Computed values

| formula | symmetry | method | result |
|---|---|---|---|
| TaCo4Ga3 | I4/mmm | r2SCAN meta-GGA | unit cell volume (16 atoms) 196.7 Å³ |
| OsB2 | P63/mmc | DFT (PBEsol) | unit cell volume 53.94 Å³; number of atoms in the cell 6 |